First-principles data

Q: What does r2SCAN meta-GGA give for PbHf2O5 [P-1]?
A: The unit-cell volume (Z = 2) is 218.9 Å³.

Task: estimate the PET-OMat-S (machine-learned potential) result for Rh.
Answer: unit cell volume (4 atoms) 56.16 Å³ and volume per atom 14.04 Å³